{"formula": "Na₄Ce₃PaTe₈", "sg": "R3̄m", "xc": "r2SCAN+rVV10", "average Bader volume of Na [Å³]": 10.2, "average Bader volume of Ce [Å³]": 23.0, "average Bader volume of Pa [Å³]": 24.4, "average Bader volume of Te [Å³]": 49.8}
{"formula": "YTeF", "sg": "P4/nmm", "case": "for T = 300 K", "xc": "r2SCAN+rVV10", "frequency at 50% cumulative lattice thermal conductivity for 100 nm grains [1/cm]": 76, "frequency at 90% cumulative lattice thermal conductivity for 100 nm grains [1/cm]": 157}
{"formula": "Fe3B2", "sg": "P4/mbm", "xc": "r2SCAN+DMFT at 600 K with a fixed double counting", "DMFT magnetic-ion character of the band-edge states (lesser of the two edge values, 0 if there is no gap or a broad band defines it) [%]": 0.00, "average long-lived magnetic moment of the Fe atoms from DMFT [μB]": 1.05}
{"formula": "In₄GeSb₂Te", "sg": "I4̄", "xc": "r²SCAN", "ρ [g cm⁻³]": 5.52, "signed distance to the hull of all other phases (positive above) [meV atom⁻¹]": 1, "cohesive energy of the solid [eV per atom]": 2.85}